r²SCAN+rVV10 predicts that Rb2KAu3As2 (space group R-3m) has an electron mass (in the ab plane) of 0.25 m_e and an electron mass (along c) of 2.0 m_e. r²SCAN+rVV10 predicts that C17H13ClN2O (space group #2) has an electron mass (at 4° from [1−1−1]) of 1.5 m_e, an electron mass (at 26° from the normal to the bc plane) of 4.4 m_e and an electron mass (at 22° from [01−1]) of 30 m_e. DFT-r2SCAN predicts that RbCs5F6 (space group #12) has an electron mass (at 13° from the normal to the bc plane) of 0.43 m_e and an electron mass (across that direction) of 0.44 m_e. r²SCAN+rVV10 gives RbHIBr (space group #6) an electron mass (at 2° from [101]) of 0.19 m_e, an electron mass (along b) of 0.68 m_e and an electron mass (at 2° from [10−1]) of 0.98 m_e.